DFT results

Compound & Symmetry & Functional & Result \\
\hline
alpha-Sr2VO4 & - & r²SCAN+U & percent change in lattice parameter a per 1% change in volume 0.35; Δc/c_0 in percent at a ΔV/V_0 of 1% 0.29 \\
CdZnSe2 & P-4m2 & r²SCAN+rVV10 & percent change in lattice parameter a per 1% change in volume 0.36; Δc/c_0 in percent at a ΔV/V_0 of 1% 0.28 \\
ZnBeSe2 & I-42d & r2SCAN meta-GGA & percent change in lattice parameter a per 1% change in volume 0.32; Δc/c_0 in percent at a ΔV/V_0 of 1% 0.35 \\
NaAlMo2O8 & C2/c & r2SCAN meta-GGA & percent change in lattice parameter a per 1% change in volume 0.08; percent change in lattice parameter b per 1% change in volume 0.24; Δc/c_0 in percent at a ΔV/V_0 of 1% 0.68 \\
Ba3Bi2Te2S4 & R-3m, no. 166 & r²SCAN+rVV10 & percent change in lattice parameter a per 1% change in volume 0.23; Δc/c_0 in percent at a ΔV/V_0 of 1% 0.54 \\
SrMgSi & Pnma, no. 62 & r2SCAN meta-GGA & percent change in lattice parameter a per 1% change in volume 0.28; percent change in lattice parameter b per 1% change in volume 0.19; Δc/c_0 in percent at a ΔV/V_0 of 1% 0.52 \\
MgC2S2O6F6 & R-3 & r²SCAN+rVV10 & percent change in lattice parameter a per 1% change in volume 0.39; Δc/c_0 in percent at a ΔV/V_0 of 1% 0.23 \\
GaAlSb2 & R3m, no. 160 & r²SCAN+rVV10 & percent change in lattice parameter a per 1% change in volume 0.34; Δc/c_0 in percent at a ΔV/V_0 of 1% 0.33 \\
NiAs-type titanium monoarsenide & - & r2SCAN meta-GGA & percent change in lattice parameter a per 1% change in volume 0.42; Δc/c_0 in percent at a ΔV/V_0 of 1% 0.16 \\
phenacite-type zinc orthogermanate & - & r2SCAN meta-GGA & percent change in lattice parameter a per 1% change in volume 0.37; Δc/c_0 in percent at a ΔV/V_0 of 1% 0.25 \\
Th2B2C3 & Pnnm & r2SCAN meta-GGA & percent change in lattice parameter a per 1% change in volume 0.28; percent change in lattice parameter b per 1% change in volume 0.26; Δc/c_0 in percent at a ΔV/V_0 of 1% 0.45 \\
WRu3 & P-6m2 & r2SCAN meta-GGA & percent change in lattice parameter a per 1% change in volume 0.35; Δc/c_0 in percent at a ΔV/V_0 of 1% 0.30 \\
orthorhombic palladium diselenide & - & r²SCAN+rVV10 & percent change in lattice parameter a per 1% change in volume -0.04; percent change in lattice parameter b per 1% change in volume 0.03; Δc/c_0 in percent at a ΔV/V_0 of 1% 1.01 \\
MgCdSi2P4 & I-4, no. 82 & r2SCAN meta-GGA & percent change in lattice parameter a per 1% change in volume 0.29; Δc/c_0 in percent at a ΔV/V_0 of 1% 0.43 \\
LaNiIn & P-62m, no. 189 & r2SCAN meta-GGA & percent change in lattice parameter a per 1% change in volume 0.38; Δc/c_0 in percent at a ΔV/V_0 of 1% 0.23 \\
MgGaCrS4 & Imma, no. 74 & r2SCAN meta-GGA & percent change in lattice parameter a per 1% change in volume 0.35; percent change in lattice parameter b per 1% change in volume 0.35; Δc/c_0 in percent at a ΔV/V_0 of 1% 0.30 \\